Task: estimate the HSE06 result for lanthanum scandium aluminum oxide (La$_{3}$Sc$_{2}$Al$_{3}$O$_{12}$) (No. 230).
Answer: unit cell volume 2051 Å³ and number of formula units Z 8

Q: What does HSE06 give for Sn$_{2}$Ge$_{5}$Si (No. 160)?
A: The cell volume V (hexagonal axes) is 610.6 Å³ and the number of formula units Z is 3.

Q: What does r2SCAN give for zirconium titanium oxide (Zr$_{3}$TiO$_{8}$) (No. 38)?
A: The cell volume is 263.7 Å³ and the number of formula units Z is 2.

Task: estimate the r2SCAN+rVV10 result for W$_{8}$SnBi intermetallic (No. 123).
Answer: conventional cell volume (Z = 3) 549.3 Å³ and volume per atom 18.31 Å³

Task: estimate the HSEsol result for CuAgGe$_{4}$P$_{6}$ (No. 8).
Answer: unit cell volume 469.2 Å³ and number of atoms in the cell 24

Q: What does r2SCAN+rVV10 give for cadmium mercury zinc sulfide (Cd$_{2}$Hg$_{2}$ZnS$_{5}$) (No. 119)?
A: The unit cell volume (20 atoms) is 479.9 Å³.

Task: estimate the LDA result for MgSc$_{2}$Zr intermetallic (No. 123).
Answer: cell volume 87.79 Å³ and number of formula units Z 1

Q: What does PBEsol give for Mn$_{5}$Ni intermetallic (No. 47)?
A: The cell volume is 62.41 Å³, the number of atoms in the cell is 6 and the volume per atom is 10.40 Å³.

Task: estimate the PBEsol result for cesium indium chromium iodide (Cs$_{2}$InCrI$_{6}$) (No. 225) (remark: not the ground state).
Answer: unit cell volume (40 atoms) 1624 Å³

Q: What does rigid-ion Morse (force field) give for Ti2GeO6 (C222)?
A: The volume of the conventional unit cell (Z = 2) is 332.5 Å³.

Task: estimate the PET-MAD-S 1.6+D3(BJ) (machine-learned potential) result for NaHFCl (R3m).
Answer: cell volume V (hexagonal axes) 205.6 Å³, number of atoms in the cell 12 and volume per atom 17.13 Å³

Q: What does r2SCAN+U give for MgMn2Cr2O8 (Imm2)?
A: The cell volume V (Z = 2) is 281.1 Å³ and the volume per atom is 10.81 Å³.

Task: estimate the PBEsol result for Nb$_{2}$CN (No. 166).
Answer: unit-cell volume (hexagonal axes, 12 atoms) 129.9 Å³

Task: estimate the r2SCAN result for B2 cobalt aluminide.
Answer: volume of the conventional unit cell 22.76 Å³, number of atoms in the cell 2 and volume per atom 11.38 Å³

Task: estimate the r2SCAN result for indium sesquioxide (In$_{2}$O$_{3}$) (No. 60).
Answer: cell volume 246.8 Å³ and number of formula units Z 4

Q: What does PET-OMat-S (machine-learned potential) give for Cd$_{3}$BeSeTe$_{3}$ (No. 156)?
A: The cell volume V (8 atoms) is 249.5 Å³.